| Formula | Symmetry | Case | Theory | Result |
|---|---|---|---|---|
| Ag2SiTe3(111) surface | Cc | - | DFT (r2SCAN) | E_surf 0.3 J m-2 |
| Cr2VSe4 | C2/m | - | DFT (r2SCAN) | magnetic moment 0.0 μB/atom |
| ordered SnSe0.5S1.5 | Cm | - | HSE06 + SOC | Seebeck coefficient S (undoped, DOS scattering, 900 K) -820 μV K⁻¹ |
| Rh3Cu2 | R-3m | - | DFT (LDA) | average DOS within approximately ±0.2 eV of the Fermi level 1.073 states/eV per atom |
| Ge2SiO6 | Ibam | - | hybrid DFT (HSE06) | computed direct gap E_g^dir 5.95 eV; computed electronic band gap E_g with SOC included 5.90 eV |
| Mo2Ru3Ag2Rh | Amm2 | on the lattice of Mo2Ru3Ir2Rh | DFT (LDA) | average DOS within approximately ±0.2 eV of the Fermi level 0.698 states/eV per atom |
| C8H7KO2S | P21/c | O monovacancy | DD-RSH-CAM | trap level E_t − E_v (+2/+1) 1.25 eV; trap depth E_c − E_t (+2/+1) 4.80 eV; trap level E_t − E_v (+1/0) 2.88 eV; trap depth E_c − E_t (+1/0) 3.17 eV; trap level E_t − E_v (0/-1) 4.69 eV; trap depth E_c − E_t (0/-1) 1.36 eV |
| Zr5Pb3Si | P63/mcm | - | DFT (r2SCAN) | formation energy from the elements -0.6 eV per atom |